DFT results

AlNiBN (P4/nmm, no. 129)
functional: GGA-PBEsol
volume of the unit cell (8 atoms): 73.64 Å³

β-AgI (P63mc)
functional: SCAN
volume of the unit cell: 139.9 Å³
number of atoms in the cell: 4
volume per atom: 34.97 Å³